monoclinic Lu₂O(OH)₄ in #4 by r2SCAN+D4 → unit cell volume (Z = 2) 217.4 Å³